Computed values

With r²SCAN+rVV10, we obtain for Cs2ThCl6 (Fm-3m, #225) a computed gap's slope with the logarithm of the volume of 0.02 eV, a gap's slope with pressure of -1.7 meV per GPa and a computed least direct gap's slope with the logarithm of the volume of 0.02 eV.
With r²SCAN+rVV10, we obtain for SrGa2I4 (I4/mmm, #139) a computed gap's slope with the logarithm of the volume of 4.75 eV, a gap's slope with pressure of -272.1 meV per GPa and a computed least direct gap's slope with the logarithm of the volume of 4.75 eV.